GeRuO4 (C2/m) was studied in r²SCAN, where its mass density equals 6.59 g/cm^3, its E_hull (compound itself excluded from the hull) equals 90 meV per atom and its E_coh equals 5.01 eV atom⁻¹.
PrHgTl (P63/mmc) was studied in r²SCAN, where its mass density equals 11.07 g/cm^3, its E_hull (compound itself excluded from the hull) equals -8 meV per atom and its electronic DOS g(EF) equals 0.39 per eV per atom.
SnLu2MgO6 (R-3) was studied in r²SCAN, where its mass density equals 7.874 g/cm^3, its average nearest-neighbour interatomic distance equals 2.086 angstrom, its length of lattice vector a equals 5.503 angstrom, its c-axis lattice parameter equals 14.21 angstrom and its average Lu-site bond length (3 nearest neighbors) equals 2.156 angstrom.
NiCuYS4 (Pc) was studied in r2SCAN+rVV10, where its mass density equals 4.60 g/cm^3, its E_hull (compound itself excluded from the hull) equals 67 meV per atom and its E_coh equals 4.74 eV atom⁻¹.
Within r2SCAN+rVV10, amorphous Te-Ga-Si-Sb (27 at.% Ga, 19 at.% Si and 8 at.% Sb, balance Te) (remark: a learned potential made the glass) is found to have a ρ of 5.013 g/cm^3, an elastic modulus (E) of 35.469 GPa, a mean coordination number (MCN) of 3.260, an average bond length of 2.614 angstrom and an E_form of -0.111 eV atom⁻¹.
Within r²SCAN, ZnBe2Se3 (Cc) is found to have a mass density of 4.69 g/cm^3, an E_hull (compound itself excluded from the hull) of 14 meV per atom and an E_coh of 3.67 eV atom⁻¹.
Within r²SCAN, Li11Ga4C24 (P-3m1) is found to have a mass density of 2.59 g/cm^3, an E_hull (compound itself excluded from the hull) of 34 meV per atom, an E_coh of 5.50 eV atom⁻¹ and an electronic DOS g(EF) of 0.16 per eV per atom.
Pr2Sn2O7 (Fd-3m) was studied in HSE, where its mass density equals 6.95 g/cm^3 and its E_hull (compound itself excluded from the hull) equals -117 meV per atom.
HgBe2Zr2 (Cmmm) was studied in r²SCAN, where its mass density equals 8.10 g/cm^3, its E_hull (compound itself excluded from the hull) equals 13 meV per atom, its E_coh equals 4.17 eV atom⁻¹ and its electronic DOS g(EF) equals 0.44 per eV per atom.
TlHfSe2 (P-3m1) was studied in r2SCAN+rVV10, where its mass density equals 8.85 g/cm^3, its E_hull (compound itself excluded from the hull) equals 2 meV per atom, its E_coh equals 4.77 eV atom⁻¹ and its electronic DOS g(EF) equals 0.43 per eV per atom.
IrSm2LiO6 (P2_1/c) was studied in r²SCAN, where its mass density equals 8.43 g/cm^3 and its E_hull (compound itself excluded from the hull) equals -19 meV per atom.
NpK2O4 (I4/mmm) was studied in r2SCAN+rVV10, where its mass density equals 5.25 g/cm^3, its E_hull (compound itself excluded from the hull) equals -74 meV per atom and its E_coh equals 5.34 eV atom⁻¹.
Al2CuAgTe4 (I-4) was studied in r2SCAN+rVV10, where its mass density equals 5.34 g/cm^3, its E_hull (compound itself excluded from the hull) equals 7 meV per atom and its E_coh equals 3.49 eV atom⁻¹.
ordered NaSn1.5Ge0.5As2 (Cm) was studied in r2SCAN+rVV10, where its mass density equals 5.22 g/cm^3, its E_coh equals 3.18 eV atom⁻¹ and its electronic DOS g(EF) equals 0.267 per eV per atom.
Within GGA-PBEsol, GaGd3O (Pm-3m) (-1.2% uniaxial strain along [001]) (remark: not the ground state) is found to have a mass density of 8.988 g/cm^3, an average nearest-neighbour interatomic distance of 2.532 angstrom, a shortest bond length from Gd to its first coordination sphere of 2.321 angstrom, a maximum first-shell Gd–neighbour separation r_max of 2.355 angstrom and a mean transverse normal strain of 0.246 %.
Within r²SCAN, GaAuTi2 (Pmmn) is found to have a mass density of 9.20 g/cm^3, an E_hull (compound itself excluded from the hull) of -10 meV per atom, an E_coh of 4.42 eV atom⁻¹ and an electronic DOS g(EF) of 0.47 per eV per atom.